Simulation summary

Within r2SCAN-L, Hf2Ga3 [P-1] is found to have a cell volume of 90.08 Å³, a number of formula units Z of 1 and a volume per atom of 18.02 Å³.